{"formula": "SnNI", "sg": "P4/nmm", "xc": "rVV10", "volume of the conventional unit cell [Å³]": 142.5, "number of atoms in the cell": 6}
{"formula": "NaNO2", "sg": "Imm2", "xc": "DFT-LDA", "unit cell volume (8 atoms) [Å³]": 97.72, "volume per atom [Å³]": 12.22}
{"formula": "HfTi2S6", "sg": "C2/m", "xc": "r²SCAN+D4", "cell volume (18 atoms) [Å³]": 370.8}
{"formula": "zinc-blende InSb", "sg": "F-43m", "xc": "DFT (PBE)", "unit cell volume [Å³]": 289.9, "number of formula units Z": 4, "volume per atom [Å³]": 36.24}
{"formula": "CuCd2InS4", "sg": "I-4", "xc": "r2SCAN meta-GGA", "cell volume [Å³]": 371.4, "number of atoms in the cell": 16}
{"formula": "CoNiSi4", "sg": "Imma", "xc": "DFT (PBE)", "cell volume V (Z = 8) [Å³]": 624.1}
{"formula": "ZrHfRu2", "sg": "Fm-3m", "xc": "MACE-MPA-0 (machine-learned potential)", "volume of the unit cell [Å³]": 277.3, "number of atoms in the cell": 16}
{"formula": "D019 Fe3Ge", "sg": "P63/mmc", "xc": "DFT (PBEsol)", "unit cell volume (8 atoms) [Å³]": 91.73}
{"formula": "β-Sn3N4", "xc": "DFT-LDA", "unit cell volume [Å³]": 222.2, "number of atoms in the cell": 14, "volume per atom [Å³]": 15.87}
{"formula": "wurtzite ZnTe", "sg": "P6_3mc", "xc": "DFT (PBE)", "cell volume V (Z = 2) [Å³]": 118.1}
{"formula": "AgCu8", "sg": "P-31m", "xc": "MACE-MPA-0 (machine-learned potential)", "volume of the unit cell [Å³]": 114.8, "number of formula units Z": 1}
{"formula": "AlB5P6", "sg": "Amm2", "xc": "rev-vdW-DF2", "volume of the unit cell [Å³]": 408.9, "number of formula units Z": 2}
{"formula": "cubic Ag2O", "sg": "Pn-3m", "xc": "DFT (PBEsol)", "unit cell volume [Å³]": 104.4, "number of atoms in the cell": 6}
{"formula": "Pd3CuH4", "sg": "Pm-3m", "xc": "r2SCAN meta-GGA", "volume of the conventional unit cell (8 atoms) [Å³]": 66.32}
{"formula": "InGaNAs", "sg": "Pmn2_1", "xc": "r²SCAN+SOC", "unit cell volume (Z = 2) [Å³]": 149.7, "volume per atom [Å³]": 18.71}
{"formula": "Zr4Ti3", "sg": "P63/m", "xc": "r2SCAN meta-GGA", "unit-cell volume (Z = 2) [Å³]": 291.8}